First-principles data

Compound	Space group	Method	Remark	Formation energy referenced to the Fm$\bar{3}$m phases of ZrC and NbC [meV atom⁻¹]
ZrNbC2	P4/mmm	DFT-PBE	doubtful: it includes the strain energy of another functional's geometry	4.095